When BaBiSbO6 in P312 is calculated with r²SCAN+D3(BJ)-ATM, the cell volume V is 148.5 Å³, the number of formula units Z is 1 and the volume per atom is 16.50 Å³. When orthorhombic SiC in Pbca is calculated with DFT-HSE06, the cell volume V is 499.7 Å³ and the number of formula units Z is 24. We ran DFT-r2SCAN on rhombohedral Sr5Al9 in R-3m and found that its cell volume V (hexagonal axes, 42 atoms) is 1060 Å³. When BiSe2 in Ibam is calculated with SevenNet-l3i5 (machine-learned potential) (remark: doubtful), the cell volume V is 675.1 Å³ and the number of formula units Z is 8.